Calculated properties

Li2CN2 (dilithium cyanamide) (space group I4/mmm, no. 139) by DFT (r2SCAN) → conventional cell volume 116.8 Å³, number of formula units Z 2
WMoSe3S (space group P3m1, no. 156) by r2SCAN+D3(BJ) → volume of the conventional unit cell 118.9 Å³, number of formula units Z 1